First-principles data

compound  symmetry  method  result
hexagonal K6MnS4  P63mc, hexagonal  r²SCAN+rVV10  unit cell volume (Z = 2) 632.7 Å³
hexagonal Zr4GaZnC2  P-6m2, hexagonal  r²SCAN  unit cell volume 136.3 Å³; number of atoms in the cell 8; volume per atom 17.04 Å³
cubic double perovskite Sr2CdWO6  Fm-3m  PBEsol  unit cell volume 551.3 Å³; number of atoms in the cell 40; volume per atom 13.78 Å³
orthorhombic LiSrAs  Pnma, orthorhombic  r²SCAN  unit cell volume (12 atoms) 278.5 Å³; volume per atom 23.21 Å³
monoclinic UTeO6  P21/c, monoclinic  r²SCAN  unit cell volume 235.2 Å³; number of formula units Z 2
trigonal CuIn2  P-3m1, trigonal  RPBE  unit cell volume 66.51 Å³; number of atoms in the cell 3
tetragonal ScRe  P4/nmm, tetragonal  PBE  unit cell volume 78.08 Å³; number of atoms in the cell 4
tetragonal Sr4Ti2MoRuO12  I4/mmm, tetragonal  PBEsol  unit cell volume 476.5 Å³; number of atoms in the cell 40; volume per atom 11.91 Å³